First-principles data

Crystal	Symmetry	System	Theory	Result
trigonal Pd2SnS3	P-3m1	-	r2SCAN meta-GGA	bulk elastic modulus 55 GPa
tetragonal TiNb4Ir5	P4/mmm	-	r2SCAN meta-GGA	interband contribution to ε2 at 3 eV 26; interband contribution to ε2 at 5 eV 14
trigonal CsGeVCl6	P312	-	r²SCAN+U+rVV10	effective mass of electrons 6.70 m₀
orthorhombic CaY2Se4	Imma	-	r²SCAN+rVV10 and r²SCAN	electron Fröhlich parameter αe 1.38; stabilisation energy of the electron polaron 42 meV; polaronic electron mass 0.54 m₀; Fröhlich polaron coupling constant for holes 1.94; binding energy of the hole polaron 60 meV; polaronic hole mass 1.3 m₀
Ca2Ir2In3Ge	Cm	-	r2SCAN meta-GGA	L* 75; CIELAB a* 4; b* (CIELAB color) 4; colour coordinate C* (CIELAB) 6
monoclinic Ba7Fe7F34	C2/m	-	r²SCAN+U	barium 5p occupation number per atom 6.0; centroid of the occupied Ba 5p PDOS (E_VBM = 0) -11.72 eV; iron 3d occupation number per atom 5.6; centroid of the occupied Fe 3d PDOS (E_VBM = 0) -7.04 eV; fluorine 2p occupation number per atom 5.7; centroid of the occupied F 2p PDOS (E_VBM = 0) -4.77 eV
triclinic TeSe	P1	valence-band holes	HSE06 + spin-orbit coupling	thermoelectric power at 300 K and a carrier density of 1e+18 cm⁻³ 448 uV/K; thermoelectric power at 300 K and a carrier density of 1e+19 cm⁻³ 261 uV/K; thermoelectric power at 300 K and a carrier density of 1e+20 cm⁻³ 127 uV/K; thermoelectric power at 300 K and a carrier density of 1e+21 cm⁻³ 46 uV/K
hexagonal Bi2Si3O9	P6_3/m	2p3/2 core orbital of silicon	HSE06 hybrid DFT	core-electron binding energy (CEBE) measured from the VB top 99.17 eV
tetragonal BaSr3Sb2O	I4mm	temp. 300 K	r²SCAN+rVV10	Λ_median of heat-carrying phonons 25 nm; median vg (heat carriers) 2.0 km s⁻¹; median relaxation time of heat-carrying phonons 11 ps
hexagonal Ti4SnSbN2	P-6m2	-	r2SCAN meta-GGA	volume-normalized absorption cross section of a small nanosphere in water (400–700 nm) 17 μm²/μm³; volume-normalized absorption cross section of a small nanosphere in water (700–1350 nm) 5.1 μm²/μm³
monoclinic magnesium chloroaluminate (MgAl2Cl8)	C2/c	-	r²SCAN+rVV10	maximum phonon frequency 577 cm-1; frequency of the highest longitudinal optical (LO) mode at the Γ point 577 cm-1; mean vibrational frequency 217 cm-1; ΘD from the first moment of the phonon DOS 416 K; widest phononic band gap 90 cm-1; zero-point energy 40.4 meV/atom
rhombohedral K2Zn3RuF12	R-3m	-	r2SCAN meta-GGA	mean atomic volume 15.6 Å^3/atom
VSn	P213	-	DFT-LDA	mean atomic volume 17.1 Å^3/atom
orthorhombic BaAu	Pnma	-	PBEsol + spin-orbit coupling	highest phonon energy ħω_max 13 meV
rhombohedral Li2SnGeBr6	R3	-	r²SCAN+rVV10	bromine 4p occupation number per atom 5.4; centroid of the occupied Br 4p PDOS (E_VBM = 0) -2.17 eV
monoclinic ZnSnSbAs	Cc	-	r²SCAN+rVV10 shifted to the HSE06 gap	static refractive index n(0) 3.81; high-frequency dielectric constant 14.5; n(589 nm) 4.42; birefringence in the long-wavelength limit 0.338; birefringence Δn at 589 nm 0.930; optical absorption edge at 1 μm⁻¹ (direct transitions only) 0.68 eV